* YAu$_{4}$Hg$_{2}$ (I4/mmm): DFT (PBEsol) cell volume (Z = 2) 279.6 Å³
* CaPd$_{2}$Zn$_{2}$ (I4/mmm): r2SCAN meta-GGA conventional cell volume (Z = 2) 183.0 Å³